Calculations on tetragonal potassium sodium hexafluorosilicate [#129] with r²SCAN yield a ρ_calc of 2.62 g/cm3, an E_compound − E_competing phases of 12 meV/atom and an E_coh of 4.69 eV atom⁻¹.
With r²SCAN+rVV10, we obtain for cubic ordered TlI₀.₂₅Cl₀.₇₅ [#229] (remark: without LO-TO splitting) a highest Γ-point phonon frequency of 92 cm⁻¹.